Calculated properties

## WN [F-43m, cubic]
MACE-MPA-0 (machine-learned potential) results
volume of the unit cell: 95.13 Å³
number of formula units Z: 4

## Sr3Ge2O7 [I4/mmm, tetragonal]
r2SCAN+rVV10 results
volume of the unit cell (Z = 2): 288.7 Å³

## Ta2CO [P3m1, trigonal]
DFT-PBEsol results
volume of the unit cell: 53.48 Å³
number of atoms in the cell: 4
volume per atom: 13.37 Å³

## NiZrTi [I4mm, tetragonal]
DFT-r2SCAN results
volume of the unit cell: 98.87 Å³
number of formula units Z: 2

## AlIn2PAs2 [Cm, monoclinic]
DFT-PBE results
volume of the unit cell (Z = 2): 316.0 Å³

## Ca4AsSbO [I4mm]
DFT-PBEsol results
volume of the unit cell (14 atoms): 330.9 Å³

## ordered Mg2CuSn0.5Ge0.5 [P-6m2, hexagonal]
PET-MAD-S 1.6 (machine-learned potential) results
volume of the unit cell (8 atoms): 149.1 Å³

## PuNa2RbF6 [R3, rhombohedral]
r2SCAN+U results
volume of the unit cell (hexagonal axes, Z = 3): 498.3 Å³

## BaSc2Ga2 [I4/mmm]
DFT-PBE results
volume of the unit cell (10 atoms): 271.9 Å³

## HfS2 [Fm-3m, cubic]
PET-OMat-S (machine-learned potential) results
volume of the unit cell: 241.9 Å³
number of formula units Z: 4

## Bi16NiTi15O56 [C2]
DFT-r2SCAN results
volume of the unit cell: 2274 Å³
number of atoms in the cell: 176
volume per atom: 12.92 Å³

## MgAgTe2 [Amm2]
DFT (LDA) results
volume of the unit cell (8 atoms): 195.9 Å³

## GaAl2Ag3Sc3Li3 [Imm2, orthorhombic]
DFT-r2SCAN results
volume of the unit cell (Z = 2): 401.0 Å³

## Ga2Sr [P6/mmm, hexagonal]
PET-OMAD-S (machine-learned potential) results
volume of the unit cell (3 atoms): 75.07 Å³

## Sr7Cl2F12 [P-6, hexagonal]
DFT-r2SCAN results
volume of the unit cell: 337.7 Å³
number of formula units Z: 1
volume per atom: 16.08 Å³

## Zn6RuFe [Cmcm, orthorhombic]
DFT-r2SCAN results
volume of the unit cell: 425.9 Å³
number of atoms in the cell: 32
volume per atom: 13.31 Å³

## PtMoSe2Te2 [P3m1, trigonal]
rev-vdW-DF2 results
volume of the unit cell (Z = 1): 143.2 Å³

## TlAsS2 [P21/c]
DFT-r2SCAN results
volume of the unit cell: 867.8 Å³
number of atoms in the cell: 32
volume per atom: 27.12 Å³

## PdMgGd [P-62m, hexagonal]
DFT-r2SCAN results
volume of the unit cell (Z = 3): 198.2 Å³

## rhombohedral perovskite AlPrO3
B3LYP results
volume of the unit cell (hexagonal axes, Z = 6): 329.7 Å³
volume per atom: 10.99 Å³

## K2Sr2Te3 [R-3m]
vdW-DF-cx results
volume of the unit cell (hexagonal axes): 776.2 Å³
number of formula units Z: 3

## BeNi2Si2 [P-3m1, trigonal]
DFT-r2SCAN results
volume of the unit cell: 56.00 Å³
number of formula units Z: 1

## AlPt5Mg4 [P4/mmm, tetragonal]
DFT-r2SCAN results
volume of the unit cell (Z = 1): 152.7 Å³

## Mo2W2SSe7 [Pm, monoclinic]
PBE+D3(BJ) results
volume of the unit cell: 234.1 Å³
number of formula units Z: 1